{"compound": "WSi2P4", "space_group": "#160", "method": "r2SCAN meta-GGA", "unit-cell volume (hexagonal axes) [Å³]": 401.3, "number of atoms in the cell": 21}
{"compound": "BiSbSTe2", "space_group": "P2/m", "method": "PET-OMat-S+D3(BJ) (machine-learned potential)", "volume of the unit cell (Z = 2) [Å³]": 299.0}
{"compound": "AgIn", "space_group": "#141", "method": "r2SCAN-L", "cell volume V [Å³]": 168.1, "number of formula units Z": 4}
{"compound": "Si2CGe", "space_group": "#160", "method": "PET-OMat-S (machine-learned potential)", "volume of the unit cell (hexagonal axes, Z = 3) [Å³]": 184.1}